Calculated properties

ZrNi3Ga2 (P6/mmm) / r2SCAN, for the best-conducting or the mean polarisation (remark: above a zero of ε1 at 2.59 eV that is too damped to count) / lowest plasmon excitation energy (polarization-averaged or polarized along the best-conducting direction): 15.87 eV